Simulation summary

Within DFT (r2SCAN), Mg₃Pd₄Ga₇ in C2/m is found to have an energy above hull of 55 meV/atom, a cohesive energy of 3.41 eV/atom, a states at Fermi level of 0.29 per eV per atom, an unenhanced Sommerfeld coefficient of 9.7 mJ/(mol K²) and a density of 6.84 g/cm³.
Hf₃SiO₈ in P-43m was studied in DFT (r2SCAN), where its vibrational entropy (50 K) equals 12 J/(mol K), its vibrational entropy (100 K) equals 47 J/(mol K), its vibrational entropy (200 K) equals 127 J/(mol K), its vibrational entropy (298 K) equals 202 J/(mol K), its vibrational entropy (600 K) equals 372 J/(mol K) and its vibrational entropy (1000 K) equals 516 J/(mol K).
Co₂NiGa in P4/mmm was studied in PBEsol+DMFT, where its electronic heat capacity coefficient γ equals 48.28 mJ/(mol K²).
Within DFT (r2SCAN), Cu₂Sb with 8 of 16 Cu atoms replaced by Pd is found to have a volume change on forming from the elements of -11.51 %, a heat of formation of -0.2162 eV/atom and an energy above competing phases of 0.0746 eV/atom.
MoGaAl₄ in Cmc2₁ was studied in DFT (r2SCAN), where its energy above hull equals 104 meV/atom, its cohesive energy equals 3.95 eV/atom, its states at Fermi level equals 0.28 per eV per atom, its unenhanced Sommerfeld coefficient equals 3.96 mJ/(mol K²) and its density equals 4.95 g/cm³.
Within r2SCAN+rVV10, amorphous Nb₂O₅–Al₂O₃–TiO₂–GeO₂ (23.9 mol% Nb₂O₅, 21 mol% Al₂O₃, 29 mol% TiO₂, 26.1 mol% GeO₂) (remark: a learned potential made the glass) is found to have a vibrational entropy at 300 K of 2.06 k_B per atom and a zero-point energy of 79.1 meV/atom.
Within r2SCAN+rVV10, La₄CoBi₂ in I4/mmm is found to have an energy above hull of 15 meV/atom, a cohesive energy of 4.64 eV/atom, a states at Fermi level of 0.70 per eV per atom, an unenhanced Sommerfeld coefficient of 11.62 mJ/(mol K²), a density of 7.73 g/cm³ and a formation energy with spin-orbit coupling of -0.766 eV/atom.
Within PBEsol+DMFT, PtNi5 in P-6m2 is found to have an electronic heat capacity coefficient γ of 156.78 mJ/(mol K²).
Within PET-MAD, harmonic, on a structure that the potential relaxed and DFT didn't, Ca₄Ga₅As in P-3m1 is found to have a ratio of the lowest phonon gap's upper edge to its lower (1 if there is no gap) by a learned potential of 1.1, a zero-point energy by a learned potential of 27.4 meV per atom and a vibrational entropy at 298 K by a learned potential of 364 J/(mol K).
Within r2SCAN+U, Li₃Ni₂TiO₆ in C2/m is found to have an energy above hull of 51 meV/atom, a states at Fermi level of 0.26 per eV per atom, an unenhanced Sommerfeld coefficient of 7.3 mJ/(mol K²) and a density of 4.43 g/cm³.
Within DFT (r2SCAN), BaGa₂Al₄ in Cmmm is found to have an energy above hull of 58 meV/atom, a cohesive energy of 3.41 eV/atom, a states at Fermi level of 0.30 per eV per atom, an unenhanced Sommerfeld coefficient of 4.97 mJ/(mol K²) and a density of 4.34 g/cm³.
Ti₂MoPd in Fm-3m was studied in DFT (r2SCAN), where its lowest optical phonon at the zone centre (negative if imaginary) equals 197.4 cm⁻¹, its mean linear thermal expansion coefficient at 300 K equals 7.703 10⁻⁶/K, its mean Grüneisen parameter at 300 K equals 1.692, its heat capacity at constant pressure at 300 K equals 94.72 J/(mol K) and its entropy at 298.15 K equals 115.08 J/(mol K).
amorphous Fe₇₈B₁₃Cr₉ was studied in DFT (r2SCAN) (remark: a learned potential made the glass), where its vibrational entropy at 300 K equals 3.25 k_B per atom and its zero-point energy equals 43.7 meV/atom.
ordered SrZn₂In₀.₅Al₁.₅ in P-4m2 was studied in DFT (r2SCAN), where its energy above hull equals 49 meV/atom, its cohesive energy equals 2.57 eV/atom, its states at Fermi level equals 0.37 per eV per atom, its unenhanced Sommerfeld coefficient equals 4.35 mJ/(mol K²) and its density equals 4.90 g/cm³.
When GdBe13 (Fm-3c) is measured, the density is 3.363 g/cm³ (X-ray density). GdBe13 in Fm-3c was studied in DFT (r2SCAN), where its energy above hull equals 0.0 meV/atom, its cohesive energy equals 4.00 eV/atom, its states at Fermi level equals 0.17 per eV per atom, its unenhanced Sommerfeld coefficient equals 5.7 mJ/(mol K²) and its density equals 3.42 g/cm³.
Within DFT (r2SCAN), Ni₂Zn₃Si in Fd-3m is found to have an isochoric heat capacity (50 K) of 37.8 J/(mol K), an isochoric heat capacity (100 K) of 87.6 J/(mol K), an isochoric heat capacity (200 K) of 126.6 J/(mol K), an isochoric heat capacity (298 K) of 138.0 J/(mol K), an isochoric heat capacity (600 K) of 146.4 J/(mol K) and an isochoric heat capacity (1000 K) of 148.8 J/(mol K).
Within PBEsol+DMFT, VReSe4 in Cm (at 2 GPa) is found to have an electronic heat capacity coefficient γ of 5.232 mJ/(mol K²).
Within r2SCAN+DMFT at 600 K with a fixed double counting, LaNiGe₃ in Cmmm (double counting: fixed, bands: r2scan, kelvin: 600) is found to have a magnetic ions' share of the states at the poorer edge of the gap by DMFT, taken as 0 if there is no gap or a wide band sets it of 0.00 % and an electronic heat capacity coefficient by DMFT of 3.85 mJ/(mol K²).
CoGe2 in Fm-3m was studied in PBEsol+DMFT, where its electronic heat capacity coefficient γ equals 3.531 mJ/(mol K²).
Within DFT (r2SCAN), Sc₂PdGe₃ in Cm is found to have an energy above hull of 114 meV/atom, a cohesive energy of 4.65 eV/atom, a states at Fermi level of 0.54 per eV per atom, an unenhanced Sommerfeld coefficient of 7.68 mJ/(mol K²) and a density of 6.41 g/cm³.
Ba₂InSbO in P2₁/m was studied in r2SCAN+rVV10, where its isochoric heat capacity (50 K) equals 60.0 J/(mol K), its isochoric heat capacity (100 K) equals 92.0 J/(mol K), its isochoric heat capacity (200 K) equals 112.5 J/(mol K), its isochoric heat capacity (298 K) equals 118.5 J/(mol K), its isochoric heat capacity (600 K) equals 123.0 J/(mol K) and its isochoric heat capacity (1000 K) equals 124.0 J/(mol K).
Within DFT (r2SCAN), AuInSn in P4₂/mmc is found to have an energy above hull of 19 meV/atom, a cohesive energy of 3.21 eV/atom, a states at Fermi level of 0.34 per eV per atom, an unenhanced Sommerfeld coefficient of 2.43 mJ/(mol K²), a density of 9.74 g/cm³ and a formation energy with spin-orbit coupling of -0.202 eV/atom.
Within PBEsol+DMFT, Ni₈Ag in I4/mmm is found to have an electronic heat capacity coefficient γ of 204.21 mJ/(mol K²).
ordered W₀.₅Mo₀.₅TeS in P-6m2 was studied in r2SCAN+rVV10, where its isochoric heat capacity (50 K) equals 16.5 J/(mol K), its isochoric heat capacity (100 K) equals 38.4 J/(mol K), its isochoric heat capacity (200 K) equals 60.3 J/(mol K), its isochoric heat capacity (298 K) equals 67.5 J/(mol K), its isochoric heat capacity (600 K) equals 72.9 J/(mol K) and its isochoric heat capacity (1000 K) equals 74.1 J/(mol K).
La₄NiSb in P2₁/m was studied in DFT (r2SCAN), where its energy above hull equals 70 meV/atom, its cohesive energy equals 4.40 eV/atom, its states at Fermi level equals 0.77 per eV per atom, its unenhanced Sommerfeld coefficient equals 10.86 mJ/(mol K²), its density equals 6.34 g/cm³ and its formation energy with spin-orbit coupling equals -0.583 eV/atom.
Within r2SCAN+rVV10, AgMnInTe₃ in Cm is found to have an isochoric heat capacity (50 K) of 75.0 J/(mol K), an isochoric heat capacity (100 K) of 117.6 J/(mol K), an isochoric heat capacity (200 K) of 139.8 J/(mol K), an isochoric heat capacity (298 K) of 145.2 J/(mol K), an isochoric heat capacity (600 K) of 148.8 J/(mol K) and an isochoric heat capacity (1000 K) of 149.4 J/(mol K).
Within DFT (r2SCAN), Ca₃Pd₃Al in Cmcm is found to have an energy above hull of 16 meV/atom, a cohesive energy of 3.90 eV/atom, a states at Fermi level of 0.45 per eV per atom, an unenhanced Sommerfeld coefficient of 7.42 mJ/(mol K²) and a density of 4.96 g/cm³.
Within DFT (r2SCAN), La₂Ni₄GeP₃ in P-4m2 is found to have an energy above hull of 31 meV/atom, a cohesive energy of 5.03 eV/atom, a states at Fermi level of 0.52 per eV per atom, an unenhanced Sommerfeld coefficient of 12.2 mJ/(mol K²) and a density of 7.16 g/cm³.
Within DFT (r2SCAN), V₃MoRh₂ in Cmmm is found to have an energy above hull of 81 meV/atom, a cohesive energy of 5.36 eV/atom, a states at Fermi level of 1.14 per eV per atom, an unenhanced Sommerfeld coefficient of 16.08 mJ/(mol K²) and a density of 9.02 g/cm³.
Within r2SCAN+rVV10, PbThI₆ in P-31c is found to have a vibrational entropy (50 K) of 132.0 J/(mol K), a vibrational entropy (100 K) of 245.6 J/(mol K), a vibrational entropy (200 K) of 376.0 J/(mol K), a vibrational entropy (298 K) of 454.4 J/(mol K), a vibrational entropy (600 K) of 592.8 J/(mol K) and a vibrational entropy (1000 K) of 695.2 J/(mol K).
CaIn₃Pd₄ in Im-3m was studied in DFT-PBEsol, where its mean linear thermal expansion coefficient at 300 K equals 18.31 10⁻⁶/K, its mean Grüneisen parameter at 300 K equals 2.783, its heat capacity at constant pressure at 300 K equals 204.56 J/(mol K) and its entropy at 298.15 K equals 342.24 J/(mol K).
Rb₃LiCd₂F₉ in P-3m1 was studied in DFT (r2SCAN), where its energy above hull equals 9 meV/atom, its cohesive energy equals 3.55 eV/atom, its states at Fermi level equals 0.19 per eV per atom, its unenhanced Sommerfeld coefficient equals 6.8 mJ/(mol K²) and its density equals 4.70 g/cm³.